DFT results

We ran r2SCAN with HSE06 band edges on Hf₅Si₃ deposited on Si(110), with C segregation (remark: this method failed its lab check) and found that its n-type barrier height is 0.82 eV and its p-type barrier height is 0.29 eV.
When a film of C49 ZrSi₂(010) on rhombohedral GeTe(11-20) is calculated with r2SCAN+rVV10 with HSE06 band edges (remark: this method failed a lab check: a barrier's change between two metals on one substrate), the n-type barrier height is 0.482 eV.
When a film of α-Ti₂Se(110) on cubic AlP(110) is calculated with r2SCAN+rVV10 with HSE06 band edges (remark: this method failed a lab check: a barrier's change between two metals on one substrate), the n-type barrier height is 0.673 eV and the p-type barrier height is 1.59 eV.
When Pnma IrSi(011) on Ia-3 Dy2O3(110) is calculated with r2SCAN+rVV10 with HSE06 band edges (remark: this method failed a lab check: a barrier's change between two metals on one substrate; 4f levels left out), the n-type barrier height is 1.62 eV and the p-type barrier height is 3.87 eV.